When Al3Au4MgSr2 (space group P-4m2) is calculated with PBEsol+SOC, the unscreened plasma energy ħω_pl is 4.3 eV, the rms Fermi velocity √⟨v_F²⟩ is 0.53 ×10⁶ m/s, the DOS at EF summed over both spin channels is 0.54 per eV per atom, the electron-phonon interaction constant λel-ph is 0.60, the transport electron-phonon coupling constant is 0.65 and the λtr-weighted median phonon energy is 6.4 meV. We ran r2SCAN+D4 on Zr5As2Te4 (space group C2/m) and found that its formation enthalpy is -1.18 eV/atom. When Ni12Fe3Ta (space group P4/mmm) is calculated with r2SCAN, the size of the spin moment per iron atom with spin-orbit interaction included is 3.25 Bohr magnetons. When interstitial H in Rb2AgAs3Se6 (space group P21/c) (in the growth that favours it most) is calculated with r2SCAN+rVV10 with HSE06 band edges, the E_form (EF at midgap) is 1.36 eV.